With r²SCAN+rVV10 with HSE06 band edges, we obtain for P63/mmc Li3As(0001) on Fm-3m ZrO2(111) a valence band offset E$_v$(Li$_3$As) − E$_v$(ZrO$_2$) of 4.52 eV and a conduction band offset E$_c$(Li$_3$As) − E$_c$(ZrO$_2$) of 0.60 eV.
Calculations on zirconia(111) [Fm-3m] deposited on gallium nitride (110) [F-43m] with r²SCAN+rVV10 with HSE06 band edges yield a valence band offset E$_v$(ZrO$_2$) − E$_v$(GaN) of -1.35 eV and a conduction band offset E$_c$(ZrO$_2$) − E$_c$(GaN) of 0.64 eV. When the interface of GaN with ZrO2 is measured, the valence band offset is 1 eV (GaN's edge is the higher, film, ZrO2 by atomic layer deposition, XPS) and the conduction band offset is 1.2 eV (ZrO2's edge is the higher, film, ZrO2 by atomic layer deposition, XPS).
With r²SCAN+rVV10 with HSE06 band edges, we obtain for Fddd Sc2Te3(001) on Pm-3m RbGeI3(110) a valence band offset E$_v$(Sc$_2$Te$_3$) − E$_v$(RbGeI$_3$) of 0.80 eV and a conduction band offset E$_c$(Sc$_2$Te$_3$) − E$_c$(RbGeI$_3$) of 0.77 eV.
Calculations on copper zinc silicon sulfide (010) [Pmn2$_1$] deposited on gold(I) iodide (001) [P4$_2$/ncm] with r²SCAN+rVV10 with HSE06 band edges yield a valence band offset E$_v$(Cu$_2$ZnSiS$_4$) − E$_v$(AuI) of -0.56 eV and a conduction band offset E$_c$(Cu$_2$ZnSiS$_4$) − E$_c$(AuI) of 0.04 eV.
With r²SCAN+rVV10 with HSE06 band edges, we obtain for Pnma SrCaSi(001) on P63/mmc MoTe2(0001) a valence band offset E$_v$(SrCaSi) − E$_v$(MoTe$_2$) of 0.76 eV and a conduction band offset E$_c$(SrCaSi) − E$_c$(MoTe$_2$) of 0.39 eV.
With r²SCAN+rVV10 with HSE06 band edges, we obtain for yttrium platinum antimonide (100) [F-43m] deposited on sodium bromide (100) [Fm-3m] a valence band offset E$_v$(YPtSb) − E$_v$(NaBr) of 3.98 eV and a conduction band offset E$_c$(YPtSb) − E$_c$(NaBr) of -0.717 eV.
Calculations on gallium selenide (0001) [P-6m2] deposited on zirconia(111) [Fm-3m] with r²SCAN+rVV10 with HSE06 band edges yield a valence band offset E$_v$(GaSe) − E$_v$(ZrO$_2$) of 1.95 eV and a conduction band offset E$_c$(GaSe) − E$_c$(ZrO$_2$) of -1.26 eV.
Calculations on lanthanum aluminate (110) [Pm-3m] deposited on zirconium triselenide (001) [P2$_1$/m] with r²SCAN+rVV10 with HSE06 band edges yield a valence band offset E$_v$(LaAlO$_3$) − E$_v$(ZrSe$_3$) of -1.34 eV and a conduction band offset E$_c$(LaAlO$_3$) − E$_c$(ZrSe$_3$) of 2.59 eV.
With r²SCAN+rVV10 with HSE06 band edges, we obtain for F-43m CdS(110) on Pnma Sr3SiO(100) a valence band offset E$_v$(CdS) − E$_v$(Sr$_3$SiO) of -1.73 eV and a conduction band offset E$_c$(CdS) − E$_c$(Sr$_3$SiO) of -0.31 eV.
Calculations on K$_2$Pt(110) [Fm-3m] deposited on gadolinium oxide (110) [Ia-3] with r²SCAN+rVV10 with HSE06 band edges (remark: 4f levels left out) yield a valence band offset E$_v$(K$_2$Pt) − E$_v$(Gd$_2$O$_3$) of 2.01 eV and a conduction band offset E$_c$(K$_2$Pt) − E$_c$(Gd$_2$O$_3$) of -1.55 eV.
Calculations on P-4m2 InGaSb2(100) [zincblende (110)] on Pnma LaYO3(001) with r²SCAN+rVV10 with HSE06 band edges yield a valence band offset E$_v$(InGaSb$_2$) − E$_v$(LaYO$_3$) of 3.05 eV and a conduction band offset E$_c$(InGaSb$_2$) − E$_c$(LaYO$_3$) of -3.19 eV.
Calculations on zinc thioaluminate (110) [Fd-3m] deposited on germanium telluride (110) [Fm-3m] with r²SCAN+rVV10 with HSE06 band edges yield a valence band offset E$_v$(ZnAl$_2$S$_4$) − E$_v$(GeTe) of -2.68 eV and a conduction band offset E$_c$(ZnAl$_2$S$_4$) − E$_c$(GeTe) of 0.46 eV.
With r²SCAN+rVV10 with HSE06 band edges, we obtain for zirconium oxysulfide (100) [P2$_1$3] deposited on barium titanate (100) [P4mm], fit 2 a valence band offset E$_v$(ZrOS) − E$_v$(BaTiO$_3$) of 1.77 eV and a conduction band offset E$_c$(ZrOS) − E$_c$(BaTiO$_3$) of 1.97 eV.
Calculations on calcium cyanamide (11-20) [R-3m] deposited on indium phosphide (110) [F-43m] with r²SCAN+rVV10 with HSE06 band edges yield a valence band offset E$_v$(CaCN$_2$) − E$_v$(InP) of -1.15 eV and a conduction band offset E$_c$(CaCN$_2$) − E$_c$(InP) of 2.32 eV.
With r²SCAN+rVV10 with HSE06 band edges, we obtain for zirconium diselenide (0001) [P-3m1] deposited on tin dioxide (100) [P4$_2$/mnm] a valence band offset E$_v$(ZrSe$_2$) − E$_v$(SnO$_2$) of 2.86 eV and a conduction band offset E$_c$(ZrSe$_2$) − E$_c$(SnO$_2$) of 0.848 eV.
With r²SCAN+rVV10 with HSE06 band edges, we obtain for silver tetrafluoroaurate (100) [I4/mcm] deposited on titanium dioxide (112) [I4$_1$/amd] a valence band offset E$_v$(AgAuF$_4$) − E$_v$(TiO$_2$) of -0.0845 eV and a conduction band offset E$_c$(AgAuF$_4$) − E$_c$(TiO$_2$) of -1.38 eV.